{"formula": "IrMoSi", "sg": "Pnma, no. 62", "xc": "r2SCAN meta-GGA", "magnitude of ms(Mo) with SOC [μB]": 0.60}
{"formula": "MgBa3Ge2", "sg": "Ibam, no. 72", "xc": "r2SCAN meta-GGA", "hydrostatic pressure coefficient of the energy gap [meV/GPa]": -62.4, "calculated change in band gap per unit volumetric strain [eV]": 1.58, "calculated dE_g^dir/d ln V [eV]": 1.58, "hydrostatic bulk modulus [GPa]": 25.4}
{"formula": "Ti6VSb2", "sg": "P-62m", "case": "neutral V-on-Sb antisite, 27-atom cell", "xc": "HSE12", "electronic density of states near the Fermi level (within about 0.4 eV) [states/eV per atom]": 0.582}
{"formula": "LiNbO3-type TiZnO3", "xc": "r2SCAN shifted to the HSE06 gap", "refractive index perpendicular to the c axis at 589 nm": 2.33, "index of refraction for c-polarized light (589 nm)": 2.21}
{"formula": "BiB4O9H3", "sg": "P-1, no. 2", "xc": "r2SCAN shifted to the HSE06 gap + SOC", "static refractive index n(0)": 1.73, "high-frequency relative permittivity": 2.99, "n at 589 nm": 1.75, "zero-frequency electronic birefringence Δn(0)": 0.105, "optical anisotropy Δn (589 nm)": 0.110, "Abbe number Vd": 39}
{"formula": "Sn3AuCa4(110) slab", "sg": "P4/mmm, no. 123", "case": "outermost layer Sn3AuCa4, subsurface Sn3AuCa4", "xc": "r2SCAN meta-GGA", "mean in-plane tensile surface stress [N/m]": 1.3}
{"formula": "Ba(N3)Cl", "sg": "P21/m", "case": "electrons", "xc": "r2SCAN + SOC", "S (300 K, doping 1e+18 cm⁻³) [uV/K]": -509, "S (300 K, doping 1e+19 cm⁻³) [uV/K]": -313, "S (300 K, doping 1e+20 cm⁻³) [uV/K]": -136, "S (300 K, doping 1e+21 cm⁻³) [uV/K]": -30}
{"formula": "B20 RuGe", "case": "Sb atom occupying a Ge lattice site, in the growth that favours it most", "xc": "r2SCAN with HSE06 band edges", "remark": "further charges may be stable", "ΔEf(q = +1) with the Fermi energy at the VBM [eV]": 0.60}